Computed values

Q: What does r²SCAN+rVV10+SOC give for Ge substituting for P (next to 2 Ga and 2 In) in In3Ga2P2As3 (Cm) (1 in 6) (remark: doubtful: it includes the strain energy of another functional's geometry)?
A: The ΔE<sub>sub</sub> is 1.41 eV.

Task: estimate the DFT-r2SCAN result for rhombohedral Al<sub>3</sub>CuSc<sub>2</sub> (#166).
Answer: formation energy from the elements -0.52 eV atom⁻¹

Task: estimate the r²SCAN+rVV10 result for monoclinic InP<sub>3</sub>Rb<sub>6</sub>S<sub>14</sub> (#15).
Answer: formation energy from the elements -0.97 eV atom⁻¹

Q: What does r²SCAN+rVV10 give for amorphous Te<sub>0.49</sub>Ge<sub>0.37</sub>Sb<sub>0.14</sub> (remark: a learned potential made the glass)?
A: The density (d) is 5.608 g/cm3, the elastic modulus (E) is 26.555 GPa, the CN_avg is 2.937, the mean bond distance is 2.739 angstrom and the formation energy E<sub>f</sub> is 0.058 eV atom⁻¹.

Task: estimate the DFT-r2SCAN result for the tetragonal pentamolybdenum trisilicide (100) surface (#140) (Mo-terminated, with Si beneath).
Answer: work function φ 4.08 eV

Q: What does DFT-r2SCAN give for hexagonal AlC<sub>2</sub>V<sub>3</sub> (#194)?
A: The shear modulus G is 163 GPa and the elastic modulus (E) is 388 GPa.

Q: What does DFT-HSE06 give for monoclinic CrNaO<sub>8</sub>S<sub>2</sub> (#12)?
A: The maximum absolute site-projected moment within Cr spheres is 2.45 Bohr magnetons.

Q: What does r²SCAN+rVV10 give for cubic LiBr(100)/cubic GaSb(100)?
A: The ideal work of separation (W<sub>sep</sub>) is 0.206 J m-2, the minimum distance across the interface d<sub>min</sub> is 3.16 angstrom and the interface dipole is -0.499 eV.

Q: What does CAM-B3LYP give for orthorhombic ordered Ge<sub>0.25</sub>Si<sub>0.75</sub> (#51) (uniaxial ε_[100] = +2%, ε<sub>⊥</sub> = 0)?
A: The calculated minimum direct energy gap is 3.664 eV.

Task: estimate the HISS result for Pb4ZnSe2Te3 (R3m).
Answer: effective mass of electrons 0.21 m_0

Q: What does PBEsol+DMFT give for hexagonal Ni<sub>3</sub>Sb (#194) (at 10 gigapascals)?
A: The maximum dynamically screened moment of a d shell in the paramagnetic state is 0.080 Bohr magnetons, the largest instantaneous d-shell magnetic moment is 0.965 Bohr magnetons and the m*/m<sub>band</sub> is 1.431.

Q: What does DFT-PBEsol give for tetragonal Cs<sub>2</sub>TeBr<sub>6</sub> (cesium hexabromotellurate(IV)) (#139) (remark: without LO-TO splitting)?
A: The highest-frequency Γ mode without LO–TO splitting is 193 1/cm.